Simulation summary

Compound  Symmetry  Case  Method  Remark  Substitution energy [eV]
intermetallic Ti$_2$Ag  No. 139  Re atom occupying a Ti lattice site, 1 out of 18  r2SCAN+SOC  doubtful: it includes the strain energy of another functional's geometry  0.77
intermetallic Ti$_3$Mo$_3$PtAl  No. 146  Ga atom occupying an Al lattice site, 1 out of 4  HSE06  -  -0.06
zinc nitride (ZnN$_6$)  No. 1  Al atom occupying a Zn lattice site, 1 out of 4  r2SCAN+D4  doubtful: the cells may differ in a second way, such as a distortion that only some of them made, so their differences needn't come from the stated change  -0.53
intermetallic Ta$_5$Mo$_3$  No. 107  vanadium atom occupying a Ta lattice site (site 1 of 4), 1 out of 20  r²SCAN  -  0.30
intermetallic MgCuIn$_4$  No. 140  Ag atom occupying a Mg lattice site, 1 out of 4  r2SCAN+rVV10  -  0.11
MnPd4Cu3  P4/mmm  Ag substituting for Cu (site 2 of 3), 1 in 12  r2SCAN+rVV10  not the ground state  0.35
φ-AgIn$_2$  No. 140  Bi atom occupying an Ag lattice site, 1 out of 8  PET-OMat-S (machine-learned potential)  -  0.49
potassium barium antimonide (KBaSb)  No. 216  Te atom occupying a Sb lattice site, 1 out of 8  r²SCAN  doubtful  -0.63
HPbSeBr  C2/m  Te substituting for Br, 1 in 6  SevenNet-l3i5 (machine-learned potential)  doubtful: it includes the strain energy of another functional's geometry  1.24
intermetallic Pt$_3$Pd$_{13}$  No. 38  Au atom occupying a Pd lattice site (site 2 of 7), 1 out of 26  r2SCAN-L  doubtful: it includes the strain energy of another functional's geometry  -0.05
Ba₂LaRuO₆  No. 2  substitutional iridium on the ruthenium site, substituted fraction x = 1/4  GGA-PBEsol  not the ground state; doubtful  0.70
ScCuZrSe4  Imma  Sr substituting for Sc, 1 in 4  r²SCAN  -  1.34
Ba$_4$GeTeI$_2$  No. 10  Si atom occupying a Ge lattice site, 1 out of 4  MACE-MPA-0 (machine-learned potential)  -  0.52
Al2Ge2O7  P21/m  In substituting for Ge (site 1 of 2), 1 in 8  LDA  doubtful: it includes the strain energy of another functional's geometry  2.69
WInO4  P21/c  S substituting for O (2-fold site), 1 in 16  r2SCAN+D3(BJ)-ATM  doubtful: it includes the strain energy of another functional's geometry  3.72
TiRh3  Pm-3m  Mo substituting for Ti, 1 in 8  SevenNet-l3i5 (machine-learned potential)  -  1.56
CdZn$_5$S$_2$Se$_4$  No. 156  Cl atom occupying a Se lattice site (site 1 of 4), 1 out of 12  PET-OMAD-S (machine-learned potential)  -  0.42
low-pressure Mg$_3$BN$_3$  -  As atom occupying a Mg lattice site (4-fold site), 1 out of 18  GGA-PBEsol  -  4.72
tantalum tungsten tin sulfide (Ta$_2$WSnS$_8$)  No. 1  N atom occupying a S lattice site (site 4 of 8), 1 out of 16  rVV10  -  0.97
intermetallic Zr$_4$GaAl  No. 124  Zn atom occupying a Ga lattice site, 1 out of 4  HSE06  -  1.29
yttrium rhenium silicide (YRe$_4$Si$_2$)  No. 136  Ge atom occupying a Si lattice site, 1 out of 8  HSE06  -  0.84
rhombohedral BiFeO$_3$  -  Mn atom occupying a Fe lattice site, 1 out of 6  GGA-PBEsol  -  -0.93
indium gallium aluminum antimonide (InGa$_5$AlSb$_7$)  No. 8  Ge atom occupying a Sb lattice site (site 4 of 7), 1 out of 21  r²SCAN  -  0.64
Ca$_3$SiO$_5$  No. 186  Ge atom occupying a Si lattice site, 1 out of 4  GGA-PBEsol  -  3.56
Si$_7$C$_5$Ge$_2$  No. 44  P atom occupying a Ge lattice site, 1 out of 4  LDA  doubtful: it includes the strain energy of another functional's geometry  -0.77
B2 PdAl  No. 221  Ge atom occupying an Al lattice site, 1 out of 16  mBEEF  -  1.67
Hf4InSn  P4/mcc  Ta substituting for Hf, 1 in 16  MACE-MPA-0 (machine-learned potential)  -  0.74
B2 CoGa  -  Si atom occupying a Ga lattice site, 1 out of 16  GGA-PBEsol  -  -0.48
HfTaS2Se2  P3m1  Te substituting for S (next to 3 Hf), 1 in 8  optB88-vdW  doubtful: it includes the strain energy of another functional's geometry  1.74
intermetallic Sr$_4$Au$_3$Bi  No. 139  Pd atom occupying an Au lattice site (site 1 of 2), 1 out of 15  r²SCAN  -  0.72
francium potassium arsenide (FrK$_2$As)  No. 225  Cs atom occupying a K lattice site, 1 out of 16  r²SCAN  -  0.17
barium platinum arsenide (Ba$_2$Pt$_8$As)  No. 8  K atom occupying a Ba lattice site, 1 out of 6  r²SCAN  -  2.38